Computed values

HISS predicts that HfMnIr2Co2Ga2 (P-4m2, no. 115) has a calculated band gap of 0.00 eV.
r2SCAN meta-GGA gives TiTaGaC (P63mc) an interband ε2 (3 eV) of 17 and an interband ε2 (5 eV) of 15.
r²SCAN + spin-orbit coupling gives PbMn(PO4)2 (C2/m, no. 12) a magnetic anisotropy constant of 0.056 MJ/m³ and a magnetic anisotropy energy of 0.052 meV per magnetic atom.
r2SCAN meta-GGA predicts that InSiP3 (Pnma, no. 62) (at T = 300 K) has a median free path (heat carriers) of 25 nm, a median speed (heat carriers) of 3.0 km/s and a median lifetime (heat carriers) of 10 ps.
r²SCAN + spin-orbit coupling predicts that p-type conduction in scandium sesquitelluride (C2/m, no. 12) (remark: The undoped crystal's own electrons and holes change the coefficient by 10 μV/K or more up to 10¹⁹ per cm³ at 300 K, up to 10²⁰ at 600 K and up to 10²⁰ at 900 K, and the second set's often at heavier doping and lower temperature too. Those values, of which some even have their sign reversed, hang on the overlap, and on giving electrons and holes the same relaxation time. r2SCAN can close a real gap. HSE06 gives these bands a gap of 0.22 eV) has a Seebeck coefficient at 300 K (doping 1e+18 per cm³) of -15 μV/K, a Seebeck coefficient at 300 K (doping 1e+19 per cm³) of 16 μV/K and a Seebeck coefficient at 300 K (doping 1e+20 per cm³) of 52 μV/K.
r2SCAN meta-GGA predicts that Mg2RhAl4Ge2 (I4/mmm) has a field gradient Vzz (Mg) of -0.55 ×10²¹ V/m², a field gradient's asymmetry (Mg) of 0.00, a quadrupole coupling size (Mg) of 2.67 MHz, a highest NQR line (Mg) of 0.800 MHz, a field gradient Vzz (Rh) of -3.14 ×10²¹ V/m² and a field gradient's asymmetry (Rh) of 0.00.
r2SCAN meta-GGA gives β-Zn2V2O7 (C2/m) (remark: without LO-TO splitting) a highest zone-center phonon of 924 cm⁻¹.
r2SCAN meta-GGA predicts that YbMnSi (Pnma, no. 62) has an elastic constant (C11) of 147 GPa, an elastic constant (C12) of 29.8 GPa, an elastic constant (C13) of 35.7 GPa, an elastic constant (C22) of 133 GPa, an elastic constant (C23) of 52.3 GPa and an elastic constant (C33) of 97.9 GPa.